Calculated properties

hexagonal Ni2 S6 Ta9 in P6̄2m, (101̄0) slab, terminated by a half-occupied layer of TaS₂ over Ta; DFT-r2SCAN; half the trace of the surface stress tensor (tensile positive) -1.1 N/m
orthorhombic zinc tantalate in Imm2; MACE-MPA-0 (machine-learned potential); lowest optical-branch frequency at the BZ center (negative for an imaginary mode) 74.19 cm⁻¹
tetragonal Bi2 I1 O4 Pr1 in P4/mmm, at 300 kelvin; DFT-r2SCAN; median heat-carrier speed in the least thermally conductive direction 1.7 km/s; median heat-carrier lifetime in the least thermally conductive direction 33 ps
rhombohedral Ac1 H1 I1 in R3̄m; r²SCAN+rVV10; cell volume per atom 30 A^3/atom
brannerite-type magnesium metavanadate, Mo atom occupying a vanadium lattice site, at the allowed chemical potentials that minimize its formation energy; r²SCAN with HSE06 band edges; formation energy at the VBM for charge state -1 5.49 eV
ThO2 in Fm-3m; DFT-HSE06; computed lowest direct bandgap 6.23 eV [experiment: band gap 5.5 eV (approximate)]
tetragonal Ga3 Ni1 Sr1 in I4mm; DFT (LDA); formation energy -0.5 eV atom⁻¹
monoclinic Al1 Au6 Pd2 in C2/m; DFT-r2SCAN; resistivity–mean free path product along the worst axis 12.1 ×10⁻¹⁶ Ω m²
Lu2Mo4O15 in P21/c; r²SCAN shifted to the HSE06 gap; direct absorption onset at α = 1 μm⁻¹ 4.86 eV; computed onset–gap separation (E_onset − E_gap) 0.08 eV; direct absorption onset at α = 10 μm⁻¹ 4.97 eV; absorption coefficient at 589 nm from direct transitions 0.00 per μm; ideal PCE at 0.5 μm absorber thickness (direct transitions only) 0.0 %
orthorhombic F2 S3 Sn1 Sr2 in Pnma; HSE06+D3; computed lowest direct bandgap 3.28 eV
rhombohedral ordered In₀.₄Al₀.₆N in R3m, P = 15 GPa; DFT-r2SCAN; lowest optical-branch frequency at the BZ center (negative for an imaginary mode) 56.36 cm⁻¹; average high-frequency dielectric constant 5.181; static refractive index n(0) averaged over directions 2.276
NiPSe3 in C2/m; r²SCAN+rVV10; elastic stiffness C46 -1.9 GPa